## TiCoNiSi6 (No. 156)
AM05 results
unit cell volume (Z = 1): 124.9 Å³